| Formula | Space group | Case | Theory | Work function [eV] |
|---|---|---|---|---|
| ScGeSi | Cmcm | (130) surface | r2SCAN meta-GGA | 4.14 |